First-principles data

Rb4US5 in I4, #79 was studied in r2SCAN+rVV10, where its mean Rb Bader volume equals 28.7 Å³, its mean U Bader volume equals 19.6 Å³ and its mean S Bader volume equals 36.6 Å³.
Within r²SCAN, KPrO2 in R-3m is found to have an average on-site IFC (K) of 44 N/m, an average on-site IFC (Pr) of 204 N/m and an average on-site IFC (O) of 107 N/m.
Within r²SCAN, ordered ZnTe0.5S0.5 in P-4m2, #115 (remark: signs depend on the cell's orientation) is found to have a piezoelectric matrix element d15 (strain-charge form) of -0.7 pC/N and a piezoelectric matrix element d31 (strain-charge form) of -0.6 pC/N.
Within WC, a neutral Ga_As center (next to 4 Al) in Ga3Al3PAs5 in Pmm2, #25 (24-atom simulation cell, with respect to the elemental phases) (remark: doubtful: it includes the strain energy of another functional's geometry) is found to have a formation energy of 2.95 eV.